DFT (PBE) predicts that CsCl-type RhIn in Pm-3m has a mean linear thermal expansion coefficient at 300 K of 13.06 10⁻⁶/K, a mean Grüneisen parameter at 300 K of 2.481, a heat capacity at constant pressure at 300 K of 50.36 J/(mol K) and an entropy at 298.15 K of 77.92 J/(mol K).
PBEsol, harmonic, at constant volume predicts that CuBO2 in I-42d, #122 has a harmonic heat capacity at 298 K by PBEsol of 63.2 J/(mol K).
PBEsol, harmonic predicts that Cs2AgYCl6 (cesium silver yttrium chloride) in Fm-3m, #225 has a vibrational entropy at 298 K by PBEsol of 487 J/(mol K), a lowest phonon among the waves that double the cell (negative if imaginary) by PBEsol of 15 cm⁻¹, a highest phonon at Γ without the LO shift by PBEsol of 295 cm⁻¹, a mean phonon frequency by PBEsol of 107 cm⁻¹, a zero-point energy by PBEsol of 19.9 meV per atom and a ratio of the lowest phonon gap's upper edge to its lower (1 if there is no gap) by PBEsol of 1.5.
DFT (PBEsol) gives InScN2 (indium scandium nitride) in P3m1, #156 a lowest optical phonon at the zone centre (negative if imaginary) of 121.2 cm⁻¹, a mean electronic relative permittivity of 6.930, a mean linear thermal expansion coefficient at 300 K of 3.128 10⁻⁶/K, a mean Grüneisen parameter at 300 K of 0.592, a heat capacity at constant pressure at 300 K of 76.84 J/(mol K) and an entropy at 298.15 K of 80.68 J/(mol K).